Simulation summary

Within r2SCAN meta-GGA, Ag3Ga2Sn2 in #2 is found to have an Ag 4d partial density of states at the Fermi level per eV per Ag atom of 0.050, a Ga 4s partial density of states at the Fermi level per eV per Ga atom of 0.084, a Ga 4p partial density of states at the Fermi level per eV per Ga atom of 0.37, a Sn 5s partial density of states at the Fermi level per eV per Sn atom of 0.071 and a Sn 5p partial density of states at the Fermi level per eV per Sn atom of 0.43.
BaSrSb2As2 in #6 was studied in r2SCAN+rVV10, where its Ba 5d partial density of states at the Fermi level per eV per Ba atom equals 0.20, its Sr 4d partial density of states at the Fermi level per eV per Sr atom equals 0.17, its Sb 5s partial density of states at the Fermi level per eV per Sb atom equals 0.027, its Sb 5p partial density of states at the Fermi level per eV per Sb atom equals 0.32, its As 4s partial density of states at the Fermi level per eV per As atom equals 0.024 and its As 4p partial density of states at the Fermi level per eV per As atom equals 0.27.
Sr2Zn3Ga in #69 was studied in r2SCAN meta-GGA, where its Sr 4d partial density of states at the Fermi level per eV per Sr atom equals 0.78, its Zn 3d partial density of states at the Fermi level per eV per Zn atom equals 0.009, its Ga 4s partial density of states at the Fermi level per eV per Ga atom equals 0.028 and its Ga 4p partial density of states at the Fermi level per eV per Ga atom equals 0.90.
AsTe5 in #65 was studied in r2SCAN+rVV10, where its As 4s partial density of states at the Fermi level per eV per As atom equals 0.056, its As 4p partial density of states at the Fermi level per eV per As atom equals 0.22, its Te 5s partial density of states at the Fermi level per eV per Te atom equals 0.029 and its Te 5p partial density of states at the Fermi level per eV per Te atom equals 0.49.
Ca2Ir2Ga3Sn in #8 was studied in r2SCAN meta-GGA, where its Ca 3d partial density of states at the Fermi level per eV per Ca atom equals 0.30, its Ir 5d partial density of states at the Fermi level per eV per Ir atom equals 0.47, its Ga 4s partial density of states at the Fermi level per eV per Ga atom equals 0.049, its Ga 4p partial density of states at the Fermi level per eV per Ga atom equals 0.40, its Sn 5s partial density of states at the Fermi level per eV per Sn atom equals 0.041 and its Sn 5p partial density of states at the Fermi level per eV per Sn atom equals 0.41.
Within r2SCAN meta-GGA, FeCo5Zn2B2 in #127 is found to have a Fe 3d partial density of states at the Fermi level per eV per Fe atom of 0.17, a Co 3d partial density of states at the Fermi level per eV per Co atom of 0.65, a Zn 3d partial density of states at the Fermi level per eV per Zn atom of 0.019 and a B 2p partial density of states at the Fermi level per eV per B atom of 0.19.
ZrNbAl4 in #216 was studied in r2SCAN meta-GGA, where its Zr 4d partial density of states at the Fermi level per eV per Zr atom equals 0.75, its Nb 4d partial density of states at the Fermi level per eV per Nb atom equals 0.65 and its Al 3p partial density of states at the Fermi level per eV per Al atom equals 0.10.
Ba4Ir3Ag in #6 was studied in r2SCAN meta-GGA, where its Ba 5d partial density of states at the Fermi level per eV per Ba atom equals 0.13, its Ir 5d partial density of states at the Fermi level per eV per Ir atom equals 0.23 and its Ag 4d partial density of states at the Fermi level per eV per Ag atom equals 0.008.